DFT results

HSE06 run on KBiNb2O6 (P4mm, tetragonal) finished: lowest optical phonon at the zone centre (negative if imaginary) = 43.66 cm⁻¹
BEEF-vdW run on B19 MoRh (Pmma), +2.4% uniaxial strain along [010] finished: lowest optical phonon at the zone centre (negative if imaginary) = 54.32 cm⁻¹
PBEsol run on Mg5SSeTe3 (R3m, rhombohedral) finished: lowest optical phonon at the zone centre (negative if imaginary) = 25.71 cm⁻¹, mean electronic relative permittivity = 5.279, long-wavelength refractive index (mean over directions) = 2.298, birefringence (extraordinary less ordinary index) = -0.008
PBEsol run on ZrNbCr4 (F-43m, cubic) finished: lowest optical phonon at the zone centre (negative if imaginary) = 192.0 cm⁻¹
MACE-MPA-0 (machine-learned potential) run on SrCoRuGe2 (I-4m2, tetragonal) finished: lowest optical phonon at the zone centre (negative if imaginary) = 111.0 cm⁻¹
r2SCAN run on BaCu2 (P6/mmm) finished: lowest optical phonon at the zone centre (negative if imaginary) = 97.57 cm⁻¹
PBEsol run on Ta2W2CN3 (P3m1) finished: lowest optical phonon at the zone centre (negative if imaginary) = 95.68 cm⁻¹, resistivity from phonons at 300 K (in the basal plane) = 44.47 μΩ cm, resistivity from phonons at 300 K (along c) = 86.10 μΩ cm, electron-phonon coupling constant λ = 0.586, electrons' mean free path at 300 K = 4.478 nm
r2SCAN run on RbMgBi (P4/nmm, tetragonal), -2.25% biaxial strain in the (110) plane finished: lowest optical phonon at the zone centre (negative if imaginary) = 53.91 cm⁻¹
HSE06 run on InAlP2 (P-4m2), at 2 GPa finished: lowest optical phonon at the zone centre (negative if imaginary) = 63.47 cm⁻¹
PBEsol run on MgNbCo2 (P4/mmm, tetragonal), on the lattice of MgNbPt2 finished: lowest optical phonon at the zone centre (negative if imaginary) = 60.57 cm⁻¹
r2SCAN run on Cd4SSeTe2 (P3m1, trigonal) finished: lowest optical phonon at the zone centre (negative if imaginary) = 23.71 cm⁻¹, mean lattice thermal conductivity at 300 K = 3.469 W/(m K), lattice thermal conductivity across the c axis at 300 K = 3.684 W/(m K), lattice thermal conductivity along the c axis at 300 K = 3.040 W/(m K), mean lattice thermal conductivity at 300 K with a single isotope of each element = 3.517 W/(m K)
SOGGA run on stannite copper cadmium tin selenide finished: lowest optical phonon at the zone centre (negative if imaginary) = 40.87 cm⁻¹